## Sr4OBr6 (P63mc)
r²SCAN+rVV10 results
Sr–O nearest-neighbor distance: 2.36 Å
Sr–Br nearest-neighbor distance: 3.10 Å

## Ca2MgAs2 (Cmc21, no. 36)
r²SCAN+rVV10 results
electron occupation of the 4s subshell per arsenic atom: 1.8
VBM-referenced center of mass of the occupied As 4s partial DOS: -9.73 eV
electron occupation of the 4p subshell per arsenic atom: 5.0
VBM-referenced center of mass of the occupied As 4p partial DOS: -1.56 eV

## trigonal GaPO4(0001) contacted by cubic ScAl3(111)
r²SCAN+rVV10 with HSE06 band edges results
remark: this method failed a lab check: a barrier's change between two metals on one substrate
electron barrier height: 1.63 eV
hole barrier height: 5.09 eV

## Ru3PtPd2Si3 (Pm, no. 6), Ag on the Pt site, 1/4 substitution
hybrid DFT (HSE06) results
remark: doubtful: it includes the strain energy of another functional's geometry
energy of substitution: 2.06 eV